DFT results

Within DFT (r2SCAN), Mo4P3Se (space group P-6m2) is found to have a density of 7.70 g/cm³, an energy above competing phases of 140 meV/atom, a cohesive energy of 4.93 eV/atom and a states at Fermi level of 0.35 per eV per atom.
rock-salt SnSb (space group Fm-3m) was studied in DFT (PBE), where its net moment equals 0.00 μB per atom.
Te$_{3}$S (space group P3$_{1}$21, #152) (temperature: 300, doping: 19) was studied in a relaxation time of 10 fs in r2SCAN with spin-orbit coupling, where its peak power factor with electrons at 300 K for 10 fs equals 6.7 μW/(cm K²) and its peak power factor with holes at 300 K for 10 fs equals 31.1 μW/(cm K²).
Within r2SCAN+rVV10, KMnHS (space group Cc, #9) is found to have an energy of formation of -0.79 eV per atom.
Within DFT (PBEsol), VTiC (space group R3m, #160) is found to have a resistivity times mean free path, ρλ (mean over directions) of 8.700 10⁻¹⁶ Ω m², a resistivity times mean free path, ρλ (in the basal plane) of 9.395 10⁻¹⁶ Ω m², a resistivity times mean free path, ρλ (along c) of 7.579 10⁻¹⁶ Ω m², a Poisson's ratio (Hill average) of 0.383, a longitudinal speed of sound in a polycrystal of 6.843 km/s and a transverse speed of sound in a polycrystal of 2.983 km/s.
Within vdW-DF-C09, zinc-blende InP (space group F-43m) (-0.75% biaxial strain in the (001) plane) is found to have a mean electron mass of 0.04 electron masses. Experiment gives unstrained InP (F-43m) an electron mass of 0.077 m_e (conductivity).
Within hybrid DFT (HSE06), LiMgBO$_{3}$ (space group P$\bar{1}$, #2) is found to have a computed band gap of 6.66 eV.
WTeS (space group R3m, #160) was studied in hybrid DFT (HSE06), where its computed band gap equals 0.69 eV.
Within DFT (r2SCAN), Ti2SiC (space group P63/mmc) is found to have a computed band gap of 0.00 eV.
Within HSE06@PBE, CaMgF$_{4}$ (space group P4/mmm, #123) is found to have a computed band gap of 8.61 eV.
CsTe4 (space group P21/c) was studied in r2SCAN+rVV10, where its density equals 5.27 g/cm³, its energy above competing phases equals 0 meV/atom and its cohesive energy equals 2.64 eV/atom.
Within DFT (r2SCAN), GdZrReB$_{6}$ (space group Pmma, #51) is found to have a volume of 10.4 Å³ per atom.
YScTe$_{2}$ (space group R$\bar{3}$m, #166) was studied in DFT (r2SCAN), where its net moment equals 0.00 μB per atom.
MnCuAsS (space group Cmcm) was studied in DFT (r2SCAN), where its volume equals 18.6 Å³ per atom.
Within r2SCAN+rVV10, YZnSbTe (space group P3m1, #156) is found to have a density of 5.77 g/cm³ and a cohesive energy of 3.76 eV/atom.
tetragonal perovskite KCdF$_{3}$ was studied in DFT (r2SCAN), where its electronic permittivity equals 2.24, its lowest optical vibration at Γ equals 31 cm⁻¹ and its highest vibration at Γ, with the longitudinal shift equals 474 cm⁻¹.